When the (100) facet of Ba3Ir2Ga2 (space group C2/m) is calculated with r2SCAN, the work function is 2.12 eV.